DFT results

Na2ZnSiO4 [Pc] by DFT (r2SCAN) -> r2SCAN gap without the coupling 3.88 eV
AgMg2InS4 [Cm, #8] by DFT (r2SCAN) -> r2SCAN gap without the coupling 1.05 eV
CaAgBiF6 [P42nm] by DFT (r2SCAN) -> r2SCAN gap without the coupling 3.74 eV
Ba2As3 [P2_1/c, #14] by DFT (r2SCAN) -> r2SCAN gap without the coupling 0.86 eV
CdUO4 [R-3m] by DFT (r2SCAN) -> r2SCAN gap without the coupling 2.26 eV
SrReO4F [C2/m, #12] by DFT (r2SCAN) -> r2SCAN gap without the coupling 4.04 eV
C14H18ClNO2 [P-1, #2] by DFT (r2SCAN) -> r2SCAN gap without the coupling 3.73 eV
bismuth oxytelluride (Bi2O2Te) [I4/mmm, #139] by DFT (r2SCAN) -> r2SCAN gap without the coupling 0.13 eV